orthorhombic PuAc₂O₆ (Pnnm, No. 58)
functional: r2SCAN+U
magnetic moment: 0.22 μB per atom

monoclinic InFe₂O₄ (P2/c, No. 13)
functional: r2SCAN meta-GGA
magnetic moment: 0.00 μB per atom